Task: estimate the r²SCAN result for the Co-Ni compound Co₅Ni₃ [I4̄m2, No. 119].
Answer: plasma frequency 6.48 eV, rms Fermi velocity 4.83 ×10⁵ m/s, resistivity times mean free path 8.09 ×10⁻¹⁶ Ω m², lowest plasma frequency 6.32 eV, highest plasma frequency 6.56 eV and resistivity times mean free path along best axis 7.42 ×10⁻¹⁶ Ω m²

Q: What does r²SCAN give for Sr2Pd3CuGe4 [P-4m2]?
A: The plasma frequency is 4.74 eV, the rms Fermi velocity is 5.83 ×10⁵ m/s, the resistivity times mean free path is 13.5 ×10⁻¹⁶ Ω m², the lowest plasma frequency is 4.50 eV, the highest plasma frequency is 4.86 eV and the resistivity times mean free path along best axis is 12.0 ×10⁻¹⁶ Ω m².

Q: What does r²SCAN give for the Ti-Nb-In compound Ti₂Nb₂In [C2/m, No. 12]?
A: The plasma frequency is 2.67 eV, the rms Fermi velocity is 2.49 ×10⁵ m/s, the resistivity times mean free path is 18.9 ×10⁻¹⁶ Ω m², the lowest plasma frequency is 2.20 eV, the highest plasma frequency is 2.99 eV and the resistivity times mean free path along best axis is 15.7 ×10⁻¹⁶ Ω m².

Q: What does r²SCAN give for Mn₆Ni₁₆As₇ (manganese nickel arsenide) [Fm3̄m, No. 225]?
A: The plasma frequency is 2.26 eV, the rms Fermi velocity is 2.41 ×10⁵ m/s, the resistivity times mean free path is 25.3 ×10⁻¹⁶ Ω m² and the spin polarisation of current is -1 %.

Task: estimate the r²SCAN result for the Sr-La-Mg compound SrLaMg₁₀ [Pmmm, No. 47].
Answer: plasma frequency 3.54 eV, rms Fermi velocity 4.88 ×10⁵ m/s, resistivity times mean free path 21.1 ×10⁻¹⁶ Ω m², lowest plasma frequency 2.88 eV, highest plasma frequency 4.35 eV and resistivity times mean free path along best axis 14.5 ×10⁻¹⁶ Ω m²

Task: estimate the r²SCAN result for TiMnCo₂Ir₂Ga₂ [P4̄m2, No. 115].
Answer: plasma frequency 2.58 eV, rms Fermi velocity 3.97 ×10⁵ m/s, resistivity times mean free path 30.5 ×10⁻¹⁶ Ω m², lowest plasma frequency 2.03 eV, highest plasma frequency 2.81 eV and resistivity times mean free path along best axis 26.3 ×10⁻¹⁶ Ω m²

Q: What does r²SCAN give for BaLaAl₂Ge₂ (barium lanthanum aluminum germanide) [P3̄m1, No. 164]?
A: The plasma frequency is 3.09 eV, the rms Fermi velocity is 4.99 ×10⁵ m/s, the resistivity times mean free path is 26.7 ×10⁻¹⁶ Ω m², the lowest plasma frequency is 2.43 eV, the highest plasma frequency is 3.38 eV and the resistivity times mean free path along best axis is 22.5 ×10⁻¹⁶ Ω m².

Q: What does r²SCAN give for Zr6SiAs2 [P-62m]?
A: The plasma frequency is 1.92 eV, the rms Fermi velocity is 3.21 ×10⁵ m/s, the resistivity times mean free path is 45.9 ×10⁻¹⁶ Ω m², the lowest plasma frequency is 1.91 eV, the highest plasma frequency is 1.95 eV and the resistivity times mean free path along best axis is 45.4 ×10⁻¹⁶ Ω m².

Task: estimate the r²SCAN result for YScZn2 [P4/mmm].
Answer: plasma frequency 3.85 eV, rms Fermi velocity 3.84 ×10⁵ m/s, resistivity times mean free path 14.2 ×10⁻¹⁶ Ω m², lowest plasma frequency 2.66 eV, highest plasma frequency 4.33 eV and resistivity times mean free path along best axis 11.8 ×10⁻¹⁶ Ω m²

Q: What does r2SCAN+rVV10 give for ordered Ba₂.₅Sr₀.₅Bi₂ [C2/m, No. 12]?
A: The plasma frequency is 0.51 eV, the rms Fermi velocity is 2.55 ×10⁵ m/s, the resistivity times mean free path is 521 ×10⁻¹⁶ Ω m², the lowest plasma frequency is 0.33 eV, the highest plasma frequency is 0.73 eV and the resistivity times mean free path along best axis is 288 ×10⁻¹⁶ Ω m².

Task: estimate the r²SCAN result for CeCr₂B₆ (cerium chromium boride) [Immm, No. 71].
Answer: plasma frequency 2.81 eV, rms Fermi velocity 2.96 ×10⁵ m/s, resistivity times mean free path 20.4 ×10⁻¹⁶ Ω m², lowest plasma frequency 2.59 eV, highest plasma frequency 3.19 eV and resistivity times mean free path along best axis 16.5 ×10⁻¹⁶ Ω m²

Q: What does r²SCAN give for LaPtCuGe₂ (lanthanum platinum copper germanide) [I4̄m2, No. 119]?
A: The plasma frequency is 5.20 eV, the rms Fermi velocity is 7.36 ×10⁵ m/s, the resistivity times mean free path is 13.8 ×10⁻¹⁶ Ω m², the lowest plasma frequency is 4.61 eV, the highest plasma frequency is 6.21 eV and the resistivity times mean free path along best axis is 10.1 ×10⁻¹⁶ Ω m².